Calculated properties

* tetragonal barium triselenide [P-42₁m, no. 113], Cl_Se center, 4e site at (0.19, 0.69, 0.48), most favorable growth conditions for the defect: r2SCAN+rVV10 with HSE06 band edges formation energy with Fermi level in mid gap 1.06 eV
* orthorhombic SrMgGe (strontium magnesium germanide) [Pnma, no. 62], Li_Sr center, in the growth environment that most promotes this defect: r2SCAN with HSE06 band edges formation energy with Fermi level in mid gap 0.34 eV
* Na₂MgSi₅O₁₂ clinopyroxene, Vac_Si center, 2f position, fractional coordinates 0.5, 0.85, 0.25, optimal growth conditions for forming this defect: r2SCAN with HSE06 band edges formation energy with Fermi level in mid gap 4.07 eV
* monoclinic ordered CuBSe₀.₅S₁.₅ [C2, no. 5], N_Se center, in the growth environment that most promotes this defect: r2SCAN with HSE06 band edges formation energy with Fermi level in mid gap 2.10 eV
* tetragonal Ag1 Al3 As2 Se2 [P-4m2, no. 115], Hᵢ center, in the growth environment that most promotes this defect: r2SCAN with HSE06 band edges formation energy with Fermi level in mid gap 1.82 eV
* tetragonal ordered ZnGe₀.₅Si₀.₅P₂ [I-4, no. 82], Vac_Zn center, Wyckoff position 2c at (0, 0.5, 0.25), growth conditions giving the defect its lowest formation energy: r2SCAN with HSE06 band edges (remark: further charges may be stable) formation energy with Fermi level in mid gap 1.69 eV
* monoclinic Cd1 Cu2 Ge1 S3 Se1 [Cm, no. 8], Vac_Cu center, in the growth environment that most promotes this defect: r2SCAN with HSE06 band edges formation energy with Fermi level in mid gap 0.23 eV
* AgBi2Se3Cl [P21/m], Se on Cl's site, in the growth that favours it most: r2SCAN+rVV10 with HSE06 band edges formation energy with Fermi level in mid gap 0.24 eV